DFT results

C$_{16}$H$_{6}$AuCuF$_{10}$N$_{2}$ [P1]
functional: r²SCAN+rVV10
energy above hull: 397 meV/atom
cohesive energy: 5.02 eV/atom
density: 2.78 g/cm³
formation energy with spin-orbit coupling: -0.472 eV/atom